Ba6PtAs2N (space group P21/c) | r2SCAN+rVV10 | unit cell volume (20 atoms) 684.0 Å³ | volume per atom 34.20 Å³
C18H12N2S2 (space group P-1) | rVV10 | unit cell volume (Z = 1) 354.0 Å³ | volume per atom 10.41 Å³
rhombohedral Bi (space group R-3m) | r2SCAN+rVV10 | conventional cell volume (hexagonal axes, 6 atoms) 213.0 Å³
tetragonal LiAlSnS₄ (space group I4̄, no. 82) | GGA-PBEsol | unit cell volume (Z = 2) 318.3 Å³
tetragonal HfTaIn₄ (space group P4/mmm, no. 123) | BEEF-vdW | unit cell volume 139.0 Å³ | number of formula units Z 1
monoclinic GaV₃O₈ (space group Cm, no. 8) | r2SCAN+U | unit-cell volume (Z = 2) 273.1 Å³
tetragonal Cu₂AuTaTe₄ (space group P4̄2m, no. 111) | r2SCAN+rVV10 | unit cell volume (8 atoms) 215.9 Å³ | volume per atom 26.99 Å³
monoclinic Ho₃Ni₂TaO₉ (space group P2₁/c, no. 14) | r2SCAN+U | volume of the unit cell 685.2 Å³ | number of formula units Z 4 | volume per atom 11.42 Å³
hexagonal TiMoC₂ (space group P6₃/mmc, no. 194) | r²SCAN | cell volume 80.72 Å³ | number of atoms in the cell 8 | volume per atom 10.09 Å³
monoclinic Ag₂In₈As₇Te₃ (space group Cm, no. 8) | r²SCAN | cell volume (Z = 2) 1195 Å³ | volume per atom 29.88 Å³
tetragonal Ti₃Cu (space group P4/mmm, no. 123) | GGA-PBEsol | conventional cell volume (Z = 1) 60.91 Å³
orthorhombic BeCdSeTe (space group I2₁2₁2₁, no. 24) | GGA-PBEsol | unit cell volume (16 atoms) 392.0 Å³ | volume per atom 24.50 Å³
bcc tantalum | r²SCAN | cell volume V 36.04 Å³ | number of atoms in the cell 2
cubic ScPtAgAl (space group F4̄3m, no. 216) | HSEsol+SOC | unit cell volume (Z = 4) 260.9 Å³
LiMgN (space group P42/mmc) | PET-OMat-S+D3(BJ) (machine-learned potential) | unit-cell volume (Z = 2) 60.37 Å³
hexagonal Ni₆PSn₂ (space group P6̄2m, no. 189) | GGA-PBE | unit-cell volume (9 atoms) 121.5 Å³